Within r2SCAN meta-GGA, Tc₄CoAl₂Ge (No. 123) is found to have a density of 9.00 g/cm³, a cohesive energy of 5.45 eV/atom and a states at Fermi level of 0.257 per eV per atom.
SrTeS₃ (No. 19) was studied in r2SCAN meta-GGA, where its density equals 3.68 g/cm³, its energy above competing phases equals 28 meV/atom and its cohesive energy equals 3.56 eV/atom.
La₃ScP₄ (No. 221) was studied in DFT (PBEsol), where its density equals 4.895 g/cm³, its mean distance to the nearest neighbour equals 2.917 Å, its lattice constant a equals 5.835 Å, its mean distance from La to its 6 nearest neighbours equals 2.917 Å and its mean distance from Sc to its 6 nearest neighbours equals 2.917 Å.
Within r2SCAN meta-GGA, Cs₂InGaBr₆ (No. 225) is found to have a density of 4.35 g/cm³, an energy above competing phases of 65 meV/atom and a cohesive energy of 2.82 eV/atom.
LiZrCo₄ (No. 216) was studied in DFT (PBE), where its density equals 7.10 g/cm³, its energy above competing phases equals 26 meV/atom, its cohesive energy equals 4.81 eV/atom and its states at Fermi level equals 1.44 per eV per atom.
Within PBE+U, CoFeF₆ (No. 14) is found to have a density of 3.45 g/cm³.
SnSiC₂ (No. 164) was studied in rev-vdW-DF2, where its density equals 5.170 g/cm³, its mean distance to the nearest neighbour equals 2.011 Å, its lattice constant a equals 3.494 Å, its lattice constant c equals 10.38 Å and its mean distance from the Sn site to its 3 nearest neighbours equals 2.018 Å.
Within DFT (PBE), monoclinic ReO2 (P21/c) is found to have a density of 10.99 g/cm³, an energy above competing phases of 103 meV/atom, a cohesive energy of 6.08 eV/atom and a states at Fermi level of 0.50 per eV per atom. In the lab, it shows a density of 11.4 g/cm³ (distorted rutile).
Within DFT (PBE), Zr2N2S (P-3m1) is found to have a density of 5.48 g/cm³, an energy above competing phases of 13 meV/atom and a cohesive energy of 6.90 eV/atom.
Within r2SCAN meta-GGA, calcium disilicide (No. 139) is found to have a density of 2.218 g/cm³, a mean distance to the nearest neighbour of 2.438 Å, a lattice constant a of 4.225 Å, a lattice constant c of 8.072 Å and a mean distance from the Si site to its first shell of neighbours of 2.186 Å. In experiments on CaSi2 (C12, R-3m), the density is 2.5 g/cm³.
ErScRu₂ (No. 123) was studied in DFT (PBEsol), where its density equals 10.11 g/cm³ and its states at Fermi level equals 0.93 per eV per atom.
Within r2SCAN meta-GGA, vanadium monoxide (No. 38) is found to have a density of 5.71 g/cm³ and a cohesive energy of 5.96 eV/atom. When VO (Fm-3m) is measured, the density is 5.758 g/cm³ and the cohesive energy is 1195 kJ/mol (heats of formation).